DFT results

crystal; symmetry; theory; remark; result
Co₂Pt; No. 63; DFT-PBE; -; "conventional cell volume 151.9 Å³; number of atoms in the cell 12; volume per atom 12.66 Å³"
KMo₃S₆; No. 189; r²SCAN+rVV10; -; "cell volume V 219.3 Å³; number of atoms in the cell 10"
SiGeO4; C2221; DFT (r2SCAN); -; "volume of the unit cell 344.0 Å³; number of formula units Z 4; volume per atom 14.33 Å³"
HFeO2; P1; rVV10; -; conventional cell volume (Z = 2) 75.13 Å³
GaB₂P₃; No. 156; PET-MAD-S 1.6 (machine-learned potential); -; "unit cell volume 85.52 Å³; number of atoms in the cell 6"
FeF3; Pmmn; r²SCAN+U; -; "volume of the conventional unit cell 304.6 Å³; number of atoms in the cell 24"
Li2RuIn; F-43m; BEEF-vdW; -; volume of the conventional unit cell (16 atoms) 254.8 Å³
Ni3Ga2Sb2; C2/m; DFT-PBE; -; "unit cell volume 241.9 Å³; number of formula units Z 2"
Sn₃HfO₈; No. 65; DFT-PBEsol; -; "conventional cell volume (24 atoms) 294.8 Å³; volume per atom 12.28 Å³"
CdMnTe₂; No. 160; SevenNet-0+D3(BJ) (machine-learned potential); not the ground state; volume of the conventional unit cell (hexagonal axes, Z = 3) 388.8 Å³
Gd₂ReO₅; No. 87; DFT (r2SCAN); -; "unit cell volume 433.9 Å³; number of atoms in the cell 32"
WCrPt₂; No. 25; DFT (r2SCAN); -; "unit cell volume 59.76 Å³; number of formula units Z 1"
cesium (Cs); No. 225; MS2; -; "cell volume 484.6 Å³; number of atoms in the cell 4; volume per atom 121.1 Å³"
K₈Sb₂Te; No. 71; r²SCAN+rVV10; -; conventional cell volume (Z = 2) 861.5 Å³
Ge₃SSe₅; No. 157; vdW-DF3-opt1; -; "unit cell volume 196.6 Å³; number of atoms in the cell 9"
Mg₂LiGe; No. 216; PET-OMat-S (machine-learned potential); -; "conventional cell volume 305.0 Å³; number of formula units Z 4"